Computed values

1. trigonal GaAlNP in P3m1, No. 156: GGA-PBEsol cell volume V (4 atoms) 60.12 Å³, volume per atom 15.03 Å³
2. K2TlAsI6 in R3: GGA-PBEsol cell volume V (hexagonal axes, 30 atoms) 1264 Å³